Simulation summary

We ran Boltzmann equation in the hybrid HSE06 on Zn4SeS3 (space group P-43m) (temperature: 300) and found that its HSE06 lattice thermal conductivity κ_lat at 300 K, averaged over x, y and z is 20.2 W/(m K), its lowest principal lattice thermal conductivity (LTC) at 300 K from an HSE06 phonon BTE calculation is 20.21 W/(m K), its κph anisotropy ratio (max/min, 300 K, HSE06-BTE) is 1.00, its mode-averaged relative phonon linewidth ⟨Γ/ω⟩ (HSE06 + BTE, 300 K) is 1.61 % and its off-diagonal share of the lattice thermal conductivity at 300 K in an HSE06 BTE calculation is 1.07 %.